Calculations on Cs4As2S5 (#8) with r2SCAN+rVV10 yield an electron m* (∥ b) of 0.93 m0, an electron effective mass at 13° from [101] of 1.1 m0 and an electron effective mass along [10−1] of 2.4 m0. Calculations on Mn2Ac2S5 (#12) with r2SCAN meta-GGA yield an electron m* (∥ b) of 0.47 m0, an electron effective mass in a direction tilted 7 degrees from the a axis of 0.65 m0 and a me* (7° from c*) of 1.1 m0.